Computed values

MACE-MPA-0 (machine-learned potential) run on HfTaO4 (R-3m) finished: unit cell volume (hexagonal axes) = 191.4 Å³, number of formula units Z = 3
B3LYP run on corundum-type Co4Nb2O9 finished: unit cell volume (30 atoms) = 336.0 Å³, volume per atom = 11.20 Å³
r2SCAN+rVV10 run on InSbTe3 (P21/m, No. 11) finished: unit cell volume = 321.8 Å³, number of formula units Z = 2
r2SCAN+D4 run on H2Cl2O5 (Cm, No. 8) finished: unit cell volume = 246.6 Å³, number of formula units Z = 2
SevenNet-0+D3(BJ) (machine-learned potential) run on LaYAl2O6 (R32, No. 155) finished: unit cell volume (hexagonal axes, Z = 3) = 316.9 Å³, volume per atom = 10.56 Å³
PET-OMAD-S (machine-learned potential) run on ordered InP0.4As0.2Sb0.4 (Cm, No. 8) finished: unit cell volume = 586.6 Å³, number of atoms in the cell = 20, volume per atom = 29.33 Å³
r2SCAN run on KNdS2 (R-3m, No. 166) finished: unit cell volume (hexagonal axes) = 332.6 Å³, number of formula units Z = 3, volume per atom = 27.72 Å³
r2SCAN+U run on Mn2Ti3V(PO4)6 (P1) finished: unit cell volume = 447.1 Å³, number of atoms in the cell = 36
PET-OMat-S (machine-learned potential) run on SrVP2O8 (C2/m, No. 12) finished: unit cell volume = 319.9 Å³, number of formula units Z = 2
r2SCAN run on BaMn2As2 (I4/mmm, No. 139) finished: unit cell volume = 233.7 Å³, number of atoms in the cell = 10
r2SCAN run on Mg4Mo2O9 (C2/c, No. 15) finished: unit cell volume (60 atoms) = 636.6 Å³, volume per atom = 10.61 Å³
PBEsol run on Ca4FeNi2C5 (C2/m) (remark: not the ground state) finished: unit cell volume = 367.0 Å³, number of atoms in the cell = 24
PBEsol run on Sr4PtPd (P-1, No. 2) finished: unit cell volume = 225.4 Å³, number of atoms in the cell = 6
SevenNet-0 (machine-learned potential) run on Ag2In2SeS3 (C2, No. 5) finished: unit cell volume = 419.7 Å³, number of formula units Z = 2, volume per atom = 26.23 Å³
r2SCAN run on Hf5VC6 (C2/m, No. 12) finished: unit cell volume = 285.6 Å³, number of formula units Z = 2
SevenNet-l3i5 (machine-learned potential) run on InZnAs (F-43m, No. 216) finished: unit cell volume (12 atoms) = 299.4 Å³
HSE06+D3 run on ordered GeTe0.5Se0.5 (R3m, No. 160) finished: unit cell volume (hexagonal axes, 12 atoms) = 298.1 Å³
BEEF-vdW run on Ru3RhAl8 (Immm, No. 71) finished: unit cell volume (Z = 2) = 338.7 Å³
r2SCAN run on Cu2CdGeSe4 (C2, No. 5) finished: unit cell volume = 371.4 Å³, number of atoms in the cell = 16, volume per atom = 23.21 Å³
SevenNet-l3i5 (machine-learned potential) run on ErTl3 (Pm-3m, No. 221) (remark: not the ground state) finished: unit cell volume = 108.0 Å³, number of atoms in the cell = 4
PET-OMat-S (machine-learned potential) run on NiRu (Pm-3m, No. 221) finished: unit cell volume = 24.66 Å³, number of atoms in the cell = 2
r2SCAN run on ThBiSb (I4/mmm) finished: unit cell volume = 749.8 Å³, number of formula units Z = 8
LAK run on alpha-Sn (Fd-3m, No. 227) finished: unit cell volume = 305.1 Å³, number of atoms in the cell = 8
r2SCAN+rVV10 run on K2Sc4S5 (P-3m1, No. 164) finished: unit cell volume = 245.6 Å³, number of atoms in the cell = 11
r2SCAN run on Al6BAs7 (R3m, No. 160) finished: unit cell volume (hexagonal axes) = 909.1 Å³, number of atoms in the cell = 42
PBE+D3(BJ) run on Ga2AlP2Sb (P3m1, No. 156) finished: unit cell volume = 138.2 Å³, number of formula units Z = 1
r2SCAN run on GaAlAsP (I212121) finished: unit cell volume = 347.3 Å³, number of atoms in the cell = 16, volume per atom = 21.70 Å³
optB88-vdW run on BAl3P2As2 (P3m1, No. 156) finished: unit cell volume (8 atoms) = 159.3 Å³
r2SCAN run on FePd2 (Fddd) finished: unit cell volume = 345.1 Å³, number of atoms in the cell = 24
PBEsol run on alpha-LiMgP finished: unit cell volume = 212.6 Å³, number of formula units Z = 4
r2SCAN run on Lu3Ni2Ge3 (Cmcm, No. 63) finished: unit cell volume (Z = 4) = 568.6 Å³
PET-OMat-S (machine-learned potential) run on HgCdTe2 (P-4m2, No. 115) finished: unit cell volume = 146.8 Å³, number of formula units Z = 1